First-principles data

W$_2$S$_3$Se (space group Pmm2) was studied in PET-OMAD-S+D3(BJ) (machine-learned potential), where its unit cell volume equals 205.7 Å³, its number of formula units Z equals 2 and its volume per atom equals 17.14 Å³.
Within r2SCAN, Y$_3$ScIn$_2$N$_6$ (space group Pmmm) is found to have a unit cell volume of 162.0 Å³ and a number of atoms in the cell of 12.
Within PBE, Hf$_3$NbN$_4$ (space group C2/c) is found to have a unit cell volume of 367.0 Å³, a number of atoms in the cell of 32 and a volume per atom of 11.47 Å³.
Within r2SCAN, CaPd(CO$_3$)$_2$ (space group R$\bar{3}$) is found to have a unit cell volume (hexagonal axes) of 342.6 Å³, a number of formula units Z of 3 and a volume per atom of 11.42 Å³.
silver zinc iodide (space group I$\bar{4}$) was studied in r²SCAN+SOC, where its unit cell volume equals 503.0 Å³ and its number of formula units Z equals 2.
Within r2SCAN, TiV$_2$CN$_2$ (space group I4mm) is found to have a unit cell volume (Z = 2) of 108.6 Å³ and a volume per atom of 9.054 Å³.
Within PBE, TiRe7 (space group P2/m) is found to have a unit cell volume (8 atoms) of 120.5 Å³.
Ca3CoGe2O8 (space group C2/c) was studied in PBE+U, where its unit cell volume (Z = 4) equals 727.4 Å³ and its volume per atom equals 12.99 Å³.
Within r²SCAN-L, CoRu2Cu (space group P4/mmm) is found to have a unit cell volume (4 atoms) of 50.31 Å³.
Within r²SCAN+D4, TaNbSe$_2$Cl$_2$ (space group P3m1) is found to have a unit cell volume of 126.7 Å³ and a number of formula units Z of 1.
Within PBEsol, Pb$_2$ZrHfO$_6$ (space group Pmm2) is found to have a unit cell volume (10 atoms) of 142.1 Å³.
Within r²SCAN+U, Al$_2$VO$_4$(PO$_4$) (space group P3$_2$21) is found to have a unit cell volume of 503.6 Å³ and a number of formula units Z of 3.
zircon-type ScPO4 (space group I41/amd) was studied in HSE06, where its unit cell volume (Z = 4) equals 251.8 Å³ and its volume per atom equals 10.49 Å³.
Ga2AlNAs2 (space group P3m1) was studied in PET-MAD-S 1.6 (machine-learned potential), where its unit cell volume (Z = 1) equals 110.5 Å³.
MgIr$_2$Be$_2$ (space group P4/mbm) was studied in r2SCAN, where its unit cell volume equals 117.4 Å³ and its number of formula units Z equals 2.
tellurium-I was studied in PET-OMat-S+D3(BJ) (machine-learned potential), where its unit cell volume (3 atoms) equals 98.21 Å³.
Sc3B2N4 (space group P-1) was studied in r2SCAN, where its unit cell volume equals 91.26 Å³ and its number of atoms in the cell equals 9.
Within mBEEF, Nb2WSi6 (space group C222) is found to have a unit cell volume of 249.0 Å³, a number of formula units Z of 2 and a volume per atom of 13.84 Å³.
Ca$_2$AuP (space group R3m) was studied in optB88-vdW, where its unit cell volume (hexagonal axes, Z = 3) equals 320.6 Å³.
wurtzite boron monophosphide (space group P6$_3$mc) was studied in LDA, where its unit cell volume equals 45.52 Å³ and its number of atoms in the cell equals 4.
Within PET-OMat-S (machine-learned potential), Mn$_3$Co (space group I4/mmm) is found to have a unit cell volume (Z = 4) of 178.0 Å³ and a volume per atom of 11.12 Å³.
Y$_3$GeC (space group Pm$\bar{3}$m) was studied in PBEsol, where its unit cell volume (Z = 1) equals 107.9 Å³ and its volume per atom equals 21.59 Å³.
FeCo$_4$Ga (space group P3m1) was studied in r2SCAN, where its unit cell volume (6 atoms) equals 68.70 Å³.
LiHfPdIn (space group F$\bar{4}$3m) was studied in r2SCAN, where its unit cell volume (16 atoms) equals 270.9 Å³ and its volume per atom equals 16.93 Å³.
Within PBEsol, Y$_3$Ga$_2$PbGe (space group Cm) is found to have a unit cell volume (14 atoms) of 322.5 Å³ and a volume per atom of 23.04 Å³.
NaYPoTe (space group R$\bar{3}$m) was studied in PET-MAD-S 1.6+D3(BJ) (machine-learned potential), where its unit cell volume (hexagonal axes, Z = 6) equals 757.0 Å³.
InPS$_4$ (space group I$\bar{4}$) was studied in r2SCAN, where its unit cell volume equals 299.4 Å³, its number of atoms in the cell equals 12 and its volume per atom equals 24.95 Å³.
LaRh (space group Cmcm) was studied in SCAN, where its unit cell volume (8 atoms) equals 187.2 Å³.
Within rev-vdW-DF2, Li$_3$Pd$_2$Pt (space group P$\bar{6}$m2) is found to have a unit cell volume of 82.56 Å³ and a number of atoms in the cell of 6.
Within r²SCAN+rVV10, Cs$_4$SnSe$_4$ (space group P$\bar{4}$3n) is found to have a unit cell volume (Z = 8) of 3039 Å³ and a volume per atom of 42.21 Å³.
Mg$_3$Pd$_4$Hg$_2$ (space group P$\bar{3}$m1) was studied in MACE-MPA-0 (machine-learned potential), where its unit cell volume (Z = 1) equals 158.8 Å³.
Within r2SCAN, NbPdZn$_2$ (space group P4/mmm) is found to have a unit cell volume of 1192 Å³ and a number of formula units Z of 20.